r2SCAN+rVV10 with HSE06 band edges gives a Cr-for-Ga substitution (Cr_Ga) in Ga3AlSb4 in P-43m a unpaired electrons (charge 0) of 3, a unpaired electrons (charge -1) of 4 and a unpaired electrons (charge -2) of 5.

r2SCAN with HSE06 band edges predicts that N on Se's site in Ag2Ga2SeS3 in C2 has a unpaired electrons (charge 0) of 1 and a unpaired electrons (charge -1) of 0.00.

r2SCAN+rVV10 with HSE06 band edges gives a vanadium-for-Ga substitution in luzonite-type InGa3As4 a unpaired electrons (charge 0) of 2.

r2SCAN with HSE06 band edges predicts that interstitial Sc (Sc_i) in Sc2(CN2)3 (scandium carbodiimide) in R-3c (remark: further charges may be stable) has a unpaired electrons (charge +3) of 0.00, a unpaired electrons (charge +2) of 1, a unpaired electrons (charge +1) of 0.00, a unpaired electrons (charge -1) of 0.00 and a unpaired electrons (charge -3) of 0.00.

r2SCAN+rVV10 with HSE06 band edges gives Sb on Te's site in BaTe2 in I4/mcm a unpaired electrons (charge 0) of 1 and a unpaired electrons (charge -1) of 0.00.

r2SCAN+rVV10 with HSE06 band edges predicts that a Ba-for-Cs substitution (Ba_Cs) in CsAsSe2 in Pbca has a unpaired electrons (charge +1) of 0.00, a unpaired electrons (charge 0) of 1 and a unpaired electrons (charge -1) of 0.00.

r2SCAN with HSE06 band edges predicts that a Zn vacancy defect (Vac_Zn) in RbZn4(BO3)3 in P2/c (Wyckoff position 4g (0.49, 0.15, 0.12)) (remark: further charges may be stable) has a unpaired electrons (charge -1) of 1 and a unpaired electrons (charge -2) of 0.00.

r2SCAN with HSE06 band edges gives a Ta-on-Y antisite (Ta_Y) in Ba2YTaO6 (barium yttrium tantalate) in I4/m a unpaired electrons (charge +2) of 0.00, a unpaired electrons (charge +1) of 1 and a unpaired electrons (charge -1) of 3.

r2SCAN with HSE06 band edges predicts that a Ca-on-W antisite (Ca_W) in Ca3WO6 (tricalcium tungstate) in R-3 (on the 3b lattice site at 0, 0, 0.5) (remark: further charges may be stable) has a unpaired electrons (charge 0) of 0.00, a unpaired electrons (charge -2) of 2, a unpaired electrons (charge -3) of 1 and a unpaired electrons (charge -4) of 0.00.

r2SCAN+rVV10 with HSE06 band edges predicts that a Te-on-Mo antisite (Te_Mo) in 3R-molybdenum(IV) telluride (remark: further charges may be stable) has a unpaired electrons (charge 0) of 0.00, a unpaired electrons (charge -1) of 1 and a unpaired electrons (charge -2) of 0.00.

r2SCAN with HSE06 band edges predicts that a Te vacancy defect (Vac_Te) in Ag2Al2TeS3 in C2 has a unpaired electrons (charge +2) of 0.00, a unpaired electrons (charge 0) of 0.00, a unpaired electrons (charge -1) of 1 and a unpaired electrons (charge -2) of 0.00.

r2SCAN with HSE06 band edges predicts that N on O's site in SnTa2O6 in C2/c (site 8f at 0.22 0.06 0.35) (remark: further charges may be stable) has a unpaired electrons (charge 0) of 1 and a unpaired electrons (charge -1) of 0.00.